Computed values

formula & space group & case & theory & remark & result & expt. \\
\hline
Sn2GeSe6 & P-31m & sheet, 3 layers & SevenNet-0+D3(BJ) (machine-learned potential) & - & energy of cleavage 0.30 J/m^2 & - \\
cubic perovskite rubidium cadmium fluoride & - & - & r²SCAN & - & net magnetic moment μ 0.00 μB/atom & - \\
KIrSe$_{2}$ & R$\bar{3}$m, No. 166 & - & r2SCAN+rVV10 & - & atomic volume 22.5 Å3/atom & - \\
BaPdSi & P2$_{1}$3, No. 198 & - & r²SCAN & - & square root of the Fermi-surface average of v_F² 4.77 10⁵ m/s & - \\
Cu3TaSe3S & R3m & - & PBE & - & net magnetic moment μ 0.00 μB/atom & - \\
NbI4Br & Pmmn & - & r2SCAN+rVV10, at 0 K, by one route & - & P$_{sp}$ 0.0 μC/cm2 & - \\
NaPd$_{2}$AlO$_{6}$ & R3, No. 146 & - & r2SCAN+rVV10 & - & density ρ 5.79 g/cm³; E$_{compound}$ − E$_{competing}$ phases 90 meV/atom; cohesive energy E$_{c}$ 4.47 eV atom⁻¹ & - \\
Ge$_{3}$C & P$\bar{4}$m2, No. 115 & - & PBE & - & minimum optical phonon frequency ω$_{min}$ at the Γ point (imaginary modes negative) 100.1 cm⁻¹ & - \\
β-antimony tribromide & - & - & r2SCAN+D4 & - & density ρ 4.33 g/cm³; E$_{compound}$ − E$_{competing}$ phases 7 meV/atom & SbBr3 (phase not stated): density = 4.35 g/cm³ (298 K) \\
NiCoPt$_{2}$O$_{6}$ & Cmmm, No. 65 & - & r2SCAN+U & - & density ρ 9.47 g/cm³; E$_{compound}$ − E$_{competing}$ phases 28 meV/atom & - \\
SmHo2Ni2 & C2/m & - & r²SCAN & 4f moments left out & largest local moment 0.04 μ_B; μ$_{0M}$ 0.03 T; spin polarization ratio at the Fermi energy (absolute value) 11 %; min(E$_{non}$-FM) − E$_{FM}$ 5 meV per magnetic atom & - \\
ordered In$_{0.6}$Al$_{0.4}$As$_{0.8}$P$_{0.2}$ & P1, No. 1 & - & r2SCAN+D3(BJ) & - & m$_{h}$* (harmonic average over directions) 0.179 mₑ & - \\
antifluorite Li2Se & Fm-3m & - & PBEsol & - & electron band mass 0.37 mₑ & - \\
beta-thorium tetrachloride & - & neutral thorium vacancy defect, 30 atoms per supercell & PBEsol & doubtful: the cell, or its vacuum, may be too small for this result & calculated maximum bandgap in the neighbourhood of the Fermi energy 1.927 eV; calculated HOMO-LUMO energy gap ΔE$_{HL}$ 1.549 eV & - \\
CsBaAsP$_{6}$ & P2$_{1}$, No. 4 & - & PBEsol & - & net magnetic moment μ 0.00 μB/atom & - \\
KAgPdF6 & P3m1 & - & r²SCAN & - & r2SCAN electronic dielectric constant 3.41 & - \\
RbCoH$_{3}$ & Pm$\bar{3}$m, No. 221 & - & r²SCAN & - & density ρ 4.55 g/cm³; cohesive energy E$_{c}$ 2.37 eV atom⁻¹; density of states at the Fermi level 0.10 per eV per atom & - \\
Mg$_{4}$Rh$_{3}$Au & Im$\bar{3}$m, No. 229 & - & PBEsol & - & atomic volume 15.1 Å3/atom & - \\
ordered SnS$_{1.5}$Se$_{0.5}$ & C2/m, No. 12 & two-dimensional structure, 2-layer stack & PBE+D3(BJ) & - & energy of cleavage 0.35 J/m^2 & - \\
NaLaAlF7 & P21 & - & a learned potential, on a structure that the potential relaxed and DFT didn't & - & volume after relaxation with a machine-learning interatomic potential instead of DFT 12.70 Å3/atom; E$_{f}$ (MLIP energy and geometry, not DFT-relaxed) -3.960 eV atom⁻¹; energy relative to competing phases from a machine-learning potential, on a geometry optimized with the potential but not with DFT 34 meV/atom & - \\
Na4FeO4 & I-4 & - & r²SCAN & - & density ρ 2.75 g/cm³; cohesive energy E$_{c}$ 3.77 eV atom⁻¹ & - \\
Tl$_{2}$HgHfSe$_{4}$ & C2/c, No. 15 & - & r²SCAN & - & averaged effective mass of the heavier carrier type (electron or hole) 0.58 mₑ & - \\
NbNS$_{4}$ & P$\bar{1}$, No. 2 & - & r2SCAN+rVV10 & - & heat of formation -0.61 eV atom⁻¹ & - \\
Pt$_{5}$GaP & P4/mmm, No. 123 & - & PBEsol & - & minimum optical phonon frequency ω$_{min}$ at the Γ point (imaginary modes negative) 61.96 cm⁻¹ & - \\